Calculated properties

| Formula | Space group | Case | Method | Calculated band gap [eV] |
|---|---|---|---|---|
| Sn2CdS3 | Imm2, #44 | 2D form, 2 layers | DFT-LDA | 0.46 |